Crystal	Space group	Functional	Electron count per formula unit in the interstitial region
Ca$_8$RhAg$_2$	C2/m	r2SCAN	0.33